DFT results

* Si3C [P31m]: PBEsol average linear thermal expansion coefficient at 300 K 2.497 ppm/°C, Grüneisen coefficient at a temperature of 300 K 0.518, constant-pressure heat capacity at 300 K 70.04 J/(mol K), absolute entropy at 298.15 K 58.52 J/(mol K)
* TiSnTe [#129], using the ZrSnTe cell parameters: PBEsol+DMFT electronic specific heat coefficient Cel/T 3.621 mJ/(mol K²)
* Pa₂Pu₃ZrN₆ [#12]: r2SCAN E_above_hull 2 meV per atom, cohesive energy Ec 6.51 eV per atom, density of states at the Fermi level 0.32 per eV per atom, band-structure Sommerfeld coefficient γ_band 9.0 mJ/(mol K²), D_calc 12.85 g/cm3, formation enthalpy with spin-orbit coupling -1.778 eV per atom
* V7Ge [Pm-3]: r2SCAN, harmonic r2SCAN ratio of the top to the bottom of the first phonon gap (1 if gapless) 1, vibrational zero-point energy at the r²SCAN level 41.2 meV per atom, phonon entropy at 298 K calculated with r2SCAN 205.6 J/(mol K)
* TiTaMo₂Ge₂ [#99]: PBEsol+DMFT electronic specific heat coefficient Cel/T 11.190 mJ/(mol K²)
* amorphous GeTeSe (atomic ratio Ge:Te:Se = 8:78:14): r2SCAN+rVV10 (remark: a learned potential made the glass) phonon contribution to the entropy at 300 K 5.98 k_B per atom, energy of zero-point motion 18.3 meV per atom
* Sr₈Si₁₁ [#44]: r2SCAN E_above_hull 27 meV per atom, cohesive energy Ec 3.92 eV per atom, density of states at the Fermi level 0.47 per eV per atom, band-structure Sommerfeld coefficient γ_band 21.1 mJ/(mol K²), D_calc 3.42 g/cm3
* Nb2Rh2Pd [C2/m]: r2SCAN E_above_hull 77 meV per atom, cohesive energy Ec 5.97 eV per atom, density of states at the Fermi level 0.81 per eV per atom, band-structure Sommerfeld coefficient γ_band 9.50 mJ/(mol K²), D_calc 10.64 g/cm3
* Ag2Te [P4/nmm]: r2SCAN E_above_hull 30 meV per atom, cohesive energy Ec 2.74 eV per atom, density of states at the Fermi level 0.08 per eV per atom, band-structure Sommerfeld coefficient γ_band 0.57 mJ/(mol K²), D_calc 8.41 g/cm3, formation enthalpy with spin-orbit coupling -0.067 eV per atom [lab value: Ag2Te (P21/c): cohesive energy = 2.82 eV per atom (heats of formation), formation enthalpy = -36 kJ/mol (298.15 K); Ag2Te (hessite, P21/c): density = 8.5 g/cm³]
* Mg₂Cd₃Se₅ [#119]: r2SCAN, harmonic, at constant volume Cv (r2SCAN, harmonic, T = 298 K) 236 J/(mol K)
* CrRuAs [#189]: r2SCAN E_above_hull 30 meV per atom, cohesive energy Ec 4.49 eV per atom, density of states at the Fermi level 0.50 per eV per atom, band-structure Sommerfeld coefficient γ_band 3.57 mJ/(mol K²), D_calc 8.57 g/cm3
* B2 cadmium monoxide (CdO): r2SCAN E_above_hull 424 meV per atom, cohesive energy Ec 2.79 eV per atom, density of states at the Fermi level 0.06 per eV per atom, band-structure Sommerfeld coefficient γ_band 0.28 mJ/(mol K²), D_calc 8.85 g/cm3 [lab value: CdO (cubic, Fm-3m): density = 8150 kg/m³ (298 K); CdO (rocksalt, Fm-3m): cohesive energy = 3.2 eV per atom]
* Ta3Cr3N [Fd-3m]: r2SCAN constant-volume heat capacity at 50 K 30.8 J/(mol K), constant-volume heat capacity at 100 K 84.7 J/(mol K), constant-volume heat capacity at 200 K 133.7 J/(mol K), constant-volume heat capacity at 298 K 151.9 J/(mol K), constant-volume heat capacity at 600 K 168.0 J/(mol K), constant-volume heat capacity at 1000 K 172.2 J/(mol K)
* Sc4CoRh2Au [R-3m]: r2SCAN E_above_hull 56 meV per atom, cohesive energy Ec 5.18 eV per atom, density of states at the Fermi level 0.55 per eV per atom, band-structure Sommerfeld coefficient γ_band 10.40 mJ/(mol K²), D_calc 7.77 g/cm3, formation enthalpy with spin-orbit coupling -0.793 eV per atom
* RhPt7 [Fm-3m]: PBEsol+DMFT electronic specific heat coefficient Cel/T 40.472 mJ/(mol K²)
* K₂VBr₂F₄ [#69]: r2SCAN+U vibrational entropy at 50 K 49.5 J/(mol K), vibrational entropy at 100 K 123.3 J/(mol K), vibrational entropy at 200 K 234.0 J/(mol K), vibrational entropy at 298 K 310.5 J/(mol K), vibrational entropy at 600 K 458.1 J/(mol K), vibrational entropy at 1000 K 570.6 J/(mol K)